Calculated properties

Q: What does r2SCAN+U+rVV10 give for AgNiBr₄ [P2/m]?
A: The states at the Fermi level is 0.45 per eV per atom.

Task: estimate the r2SCAN+rVV10 result for C₁₂H₂Cl₂N₈O₁₄ [P2₁/c].
Answer: energy above hull 745 meV/atom, cohesive energy 4.79 eV/atom and density 2.03 g/cm³

Q: What does PBEsol give for MnNiP [P6̄2m]?
A: The resistivity at 300 K is 51.0 μΩ cm.

Q: What does PBEsol give for W₂V₂Ge₃Si₅ [P4mm]?
A: The bulk modulus is 192 GPa.

Q: What does r²SCAN give for TaNbFe [Ima2]?
A: The states at the Fermi level per eV per atom of its element (Ta 5d) is 0.72, the states at the Fermi level per eV per atom of its element (Nb 4d) is 0.78 and the states at the Fermi level per eV per atom of its element (Fe 3d) is 0.58.

Task: estimate the r²SCAN result for LaNiIrAl5 [Imm2].
Answer: colour CIELAB (L*) 78, colour CIELAB (a*) -1, colour CIELAB (b*) 3 and colour CIELAB (C*) 3

Task: estimate the r2SCAN with HSE06 band edges result for Sn_Bi in LaBiO₄ [C2/c] (remark: further charges may be stable).
Answer: zero phonon line (electron capture at charge 0) 1.29 eV, relaxation energy (electron capture at charge 0) 0.87 eV, mean phonon energy (electron capture at charge 0) 38 meV, lower bound on the Huang Rhys factor (electron capture at charge 0) 22.8 and classical barrier to nonradiative capture (electron capture at charge 0) 0.05 eV

Q: What does r2SCAN+U give for a statistically disordered mixed crystal of NiₓZn₁₋ₓTiO₃ (x = 0.875) [R3̄]?
A: The energy of formation is -2.50 eV per atom.

Q: What does r²SCAN give for ScRhSi₂ [Pnma]?
A: The bulk modulus is 150 GPa.

Q: What does r2SCAN+rVV10 give for melt-quenched amorphous Ti₀.₅₆Al₀.₄₄Ox (remark: a learned potential made the glass)?
A: The harmonic heat capacity (100 K) is 0.225 J/(g K), the harmonic heat capacity (150 K) is 0.387 J/(g K), the harmonic heat capacity (200 K) is 0.523 J/(g K), the harmonic heat capacity (250 K) is 0.630 J/(g K), the harmonic heat capacity (300 K) is 0.712 J/(g K) and the harmonic heat capacity (400 K) is 0.821 J/(g K).

Task: estimate the PBEsol result for LaOsSi₃ [I4mm] (on the lattice of LaFeSi3).
Answer: lowest optical phonon at the zone centre (negative if imaginary) 131.4 cm⁻¹

Task: estimate the r2SCAN+rVV10 result for melt-quenched amorphous Al₀.₃₉Ta₀.₃₆Ti₀.₂₅Ox (remark: a learned potential made the glass).
Answer: electronic dielectric constant 4.01 and static dielectric constant 15.7

Task: estimate the r2SCAN+rVV10 result for the GaP(100) [F4̄3m]/As₂O₅(100) [P2₁2₁2₁] interface.
Answer: work of separation 1.64 J/m², shortest distance across 1.88 Å and interface dipole -0.699 eV

Task: estimate the HSE06 result for platinic oxide [P6₃mc].
Answer: calculated layer band gap 3.47 eV

Task: estimate the HSE06 result for Ca4Sb2S [I-42d] (+0.5% biaxial strain in the (001) plane).
Answer: lattice constant a 9.200 Å, lattice constant c 9.503 Å, density 3.599 g/cm³, mean distance to the nearest neighbour 2.989 Å, shortest distance from S to its first shell of neighbours 2.955 Å and longest distance from S to its first shell of neighbours 2.955 Å

Task: estimate the r²SCAN result for Ca₂Ru₃O₈ [C2/m].
Answer: electron mass (at 8° from c) 2.4 m_e, electron mass (at 8° from the normal to the bc plane) 9.4 m_e and electron mass (along b) 22 m_e